LaAu3In4 in P4/mmm by r²SCAN -> pressure coefficient dν/dP of the highest optical mode at Γ 4.28 cm⁻¹ per GPa, mode Grüneisen parameter of the highest-frequency zone-center phonon 2.30, pressure derivative of the highest Raman-active phonon frequency 4.28 cm⁻¹ per GPa, minimum Grüneisen parameter of zone-center modes above 50 cm⁻¹ 1.92, bulk modulus under hydrostatic pressure 85 GPa